{"formula": "Bi2Zr2O7", "sg": "P21", "xc": "r2SCAN", "E above hull [meV atom⁻¹]": 62, "E_coh per atom [eV per atom]": 5.82, "crystal density [g/cc]": 7.46, "SOC-corrected formation energy [eV per atom]": -2.475}
{"formula": "SrAg2SiS4", "sg": "I222", "xc": "r2SCAN", "E above hull [meV atom⁻¹]": 0.0, "E_coh per atom [eV per atom]": 4.02, "crystal density [g/cc]": 4.34, "experiment": "SrAg2SiS4 (tetragonal, I-42m): density 4.379 g/cm³ (X-ray density)"}
{"formula": "Tl2GaPaF8", "sg": "I-4m2", "xc": "r2SCAN", "E above hull [meV atom⁻¹]": 109, "E_coh per atom [eV per atom]": 4.66, "crystal density [g/cc]": 6.41, "SOC-corrected formation energy [eV per atom]": -2.932}
{"formula": "CaGeSeO6", "sg": "P312", "xc": "r2SCAN", "E above hull [meV atom⁻¹]": 84, "E_coh per atom [eV per atom]": 4.57, "crystal density [g/cc]": 4.58}
{"formula": "Rb2PaI2Cl4", "sg": "I4/mmm", "xc": "r2SCAN+rVV10", "E above hull [meV atom⁻¹]": 24, "E_coh per atom [eV per atom]": 3.89, "crystal density [g/cc]": 4.07, "SOC-corrected formation energy [eV per atom]": -2.034}
{"formula": "CaZrV2O7", "sg": "C2", "xc": "r2SCAN+U", "E above hull [meV atom⁻¹]": 92, "crystal density [g/cc]": 3.79}
{"formula": "Ag2PbP2O7", "sg": "P-1", "xc": "r2SCAN", "E above hull [meV atom⁻¹]": 4, "E_coh per atom [eV per atom]": 4.68, "crystal density [g/cc]": 5.93, "SOC-corrected formation energy [eV per atom]": -1.716}
{"formula": "CH5ClN6", "sg": "P21/c", "xc": "r2SCAN+rVV10", "E above hull [meV atom⁻¹]": 292, "E_coh per atom [eV per atom]": 3.90, "crystal density [g/cc]": 1.71}
{"formula": "C6H14N2", "sg": "P21/c", "xc": "r2SCAN+rVV10", "E above hull [meV atom⁻¹]": 122, "E_coh per atom [eV per atom]": 4.15, "crystal density [g/cc]": 1.15}
{"formula": "YNb3S6", "sg": "P63/mcm", "xc": "r2SCAN", "E above hull [meV atom⁻¹]": 0.0, "E_coh per atom [eV per atom]": 5.76, "crystal density [g/cc]": 4.60}
{"formula": "Ba2MnO3", "sg": "C2/c", "xc": "r2SCAN+U", "E above hull [meV atom⁻¹]": 0.0, "crystal density [g/cc]": 5.86}
{"formula": "Yb5Ru2O12", "sg": "C2/m", "xc": "r2SCAN", "E above hull [meV atom⁻¹]": 0.0, "E_coh per atom [eV per atom]": 5.71, "crystal density [g/cc]": 8.75, "SOC-corrected formation energy [eV per atom]": -2.752}
{"formula": "MgNiSnO4", "sg": "Imma", "xc": "r2SCAN+U", "E above hull [meV atom⁻¹]": 12, "crystal density [g/cc]": 5.49, "SOC-corrected formation energy [eV per atom]": -2.059}
{"formula": "Sc3Cu3Bi4", "sg": "I-43d", "xc": "r2SCAN", "E above hull [meV atom⁻¹]": 132, "E_coh per atom [eV per atom]": 3.67, "crystal density [g/cc]": 8.93, "SOC-corrected formation energy [eV per atom]": -0.336}
{"formula": "BaPtO3", "sg": "C2/m", "xc": "r2SCAN", "E above hull [meV atom⁻¹]": 24, "E_coh per atom [eV per atom]": 4.96, "crystal density [g/cc]": 8.20, "SOC-corrected formation energy [eV per atom]": -1.729}
{"formula": "C18H18N4O4", "sg": "P-1", "xc": "r2SCAN+rVV10", "E above hull [meV atom⁻¹]": 356, "E_coh per atom [eV per atom]": 4.86, "crystal density [g/cc]": 1.49}
{"formula": "Na2SnSiS4", "sg": "Pmn21", "xc": "r2SCAN+rVV10", "E above hull [meV atom⁻¹]": 47, "E_coh per atom [eV per atom]": 3.83, "crystal density [g/cc]": 2.78, "SOC-corrected formation energy [eV per atom]": -0.975}
{"formula": "C14H14Sn", "sg": "P-1", "xc": "r2SCAN+rVV10", "E above hull [meV atom⁻¹]": 177, "E_coh per atom [eV per atom]": 4.95, "crystal density [g/cc]": 1.85, "SOC-corrected formation energy [eV per atom]": 0.021}
{"formula": "Ca2PdNbO6", "sg": "P21/m", "xc": "r2SCAN", "E above hull [meV atom⁻¹]": 63, "E_coh per atom [eV per atom]": 5.70, "crystal density [g/cc]": 5.16}
{"formula": "C3H15Mo3N3S4", "sg": "P-1", "xc": "r2SCAN+rVV10", "E above hull [meV atom⁻¹]": 95, "E_coh per atom [eV per atom]": 4.06, "crystal density [g/cc]": 2.80}
{"formula": "Na3Sc3IrO8", "sg": "R-3m", "xc": "r2SCAN", "E above hull [meV atom⁻¹]": 45, "E_coh per atom [eV per atom]": 5.65, "crystal density [g/cc]": 4.74, "SOC-corrected formation energy [eV per atom]": -2.649, "SOC-corrected cohesive energy [eV per atom]": 5.61}
{"formula": "Pb5GeSe6", "sg": "C2/m", "xc": "r2SCAN+rVV10", "E above hull [meV atom⁻¹]": 33, "E_coh per atom [eV per atom]": 3.55, "crystal density [g/cc]": 7.88, "SOC-corrected formation energy [eV per atom]": -0.479}
{"formula": "C4H6CdClN2O4P", "sg": "P-1", "xc": "r2SCAN+rVV10", "E above hull [meV atom⁻¹]": 207, "E_coh per atom [eV per atom]": 4.56, "crystal density [g/cc]": 2.65}
{"formula": "K2AcPuSe4", "sg": "P2/m", "xc": "r2SCAN+rVV10", "E above hull [meV atom⁻¹]": 12, "E_coh per atom [eV per atom]": 4.48, "crystal density [g/cc]": 5.61, "SOC-corrected formation energy [eV per atom]": -1.942}
{"formula": "Rb2CaUSe4", "sg": "P2/m", "xc": "r2SCAN+rVV10", "E above hull [meV atom⁻¹]": 0.0, "E_coh per atom [eV per atom]": 4.36, "crystal density [g/cc]": 5.10, "SOC-corrected formation energy [eV per atom]": -1.776}
{"formula": "Li2AgCuF6", "sg": "P21/c", "xc": "r2SCAN+U", "E above hull [meV atom⁻¹]": 34, "crystal density [g/cc]": 4.46}
{"formula": "KLiThS3", "sg": "Cmcm", "xc": "r2SCAN+rVV10", "E above hull [meV atom⁻¹]": 16, "E_coh per atom [eV per atom]": 4.96, "crystal density [g/cc]": 4.11, "SOC-corrected formation energy [eV per atom]": -1.937}
{"formula": "RbPuO3(SeO3)", "sg": "P1", "xc": "r2SCAN+U", "E above hull [meV atom⁻¹]": 205, "crystal density [g/cc]": 4.73}
{"formula": "CaBiF5", "sg": "P21/c", "xc": "r2SCAN", "E above hull [meV atom⁻¹]": 38, "E_coh per atom [eV per atom]": 4.52, "crystal density [g/cc]": 5.52, "SOC-corrected formation energy [eV per atom]": -3.190}
{"formula": "Ti2IBr3", "sg": "Pmn21", "xc": "r2SCAN+U+rVV10", "E above hull [meV atom⁻¹]": 10, "crystal density [g/cc]": 4.35, "SOC-corrected formation energy [eV per atom]": -1.336}
{"formula": "Rb2SiBrCl5", "sg": "I4mm", "xc": "r2SCAN+rVV10", "E above hull [meV atom⁻¹]": 18, "E_coh per atom [eV per atom]": 3.38, "crystal density [g/cc]": 3.17}
{"formula": "CaCrF5", "sg": "P212121", "xc": "r2SCAN+U", "E above hull [meV atom⁻¹]": 25, "crystal density [g/cc]": 3.47}